First-principles data

Calculations on LiGd₂RuO₆ (space group P2₁/c) with time-dependent r2SCAN yield a main EELS peak energy (TDDFT) of 34.9 eV.
Calculations on Ca₂BiI (space group R3̄m) with PET-MAD-S 1.6 (machine-learned potential) yield a lowest zone-centre optic mode frequency (negative when imaginary) of 46.80 1/cm.
With r2SCAN+rVV10, we obtain for R-3m SrCN2(01-12) on Pm-3m PbTiO3(110), fit 2 an interfacial work of separation of 0.773 J/m^2, a shortest interfacial contact distance of 2.29 Å and an interface dipole of -0.754 eV.
With DFT-r2SCAN, we obtain for NaC₂O₃N₂H₃ (space group P2₁/m) a single-crystal elastic constant C44 of 6.0 GPa, a single-crystal elastic constant C55 of 26.9 GPa, a single-crystal elastic constant C66 of 7.4 GPa, a single-crystal elastic constant C15 of -4.6 GPa, a single-crystal elastic constant C25 of 0.3 GPa and a single-crystal elastic constant C35 of -30.9 GPa.
With r2SCAN+rVV10, we obtain for MgIn₂S₄(100) [Fd3̄m] on HfZrO₄(001) [P1̄] [baddeleyite (001)] an interfacial work of separation of 1.04 J/m^2, a shortest interfacial contact distance of 1.97 Å and an interface dipole of 0.08 eV.
With DFT-r2SCAN, we obtain for SrPd₂ZnAl (space group I4̄m2) a maximum ρλ over the transport axes of 19.9 ×10⁻¹⁶ Ω m².
With DFT-r2SCAN, we obtain for the (100) surface of Cu2SiSeS2 (space group Imm2) an E_vac − E_VBM of 5.39 eV.
With DFT-HSE06, we obtain for MnCr₂Co₃ (space group C2/m) a mean atomic volume of 10.2 Å^3/atom.
With DFT-r2SCAN, we obtain for BaY₂PtO₅ (space group P4/mbm) (at a temperature of 300 K) a lattice thermal conductivity κL of 3.2 W/mK, an isotopically pure κph of 3.2 W/mK, a lattice thermal conductivity including grain-boundary scattering (100 nm grains) of 2.7 W/mK, a phononic thermal diffusivity of 1.3 mm²/s, a ρc_v of 2.46 MJ/(m³ K) and a heat-capacity-weighted anharmonic phonon linewidth as a percentage of frequency of 3.4.
With r2SCAN+rVV10, we obtain for Sc₆O (space group P3̄1m) a K0 of 74 GPa.
With DFT-r2SCAN, we obtain for TlW₂SbO₈ (space group P1̄) a shear modulus G of 16 GPa and a Young's modulus of 41 GPa.
Calculations on LiCd₂GaS₄ (space group I4̄2m) with DFT-r2SCAN yield a net magnetization of 0.00 μ_B/atom.